With DFT-r2SCAN, we obtain for Sc₃O₂N (105) (Immm) a work function of 2.47 eV.
Calculations on Pm-3m FeRh(110) on Fm-3m PbSe(110) with r2SCAN+rVV10 yield a shortest distance across of 2.42 Å.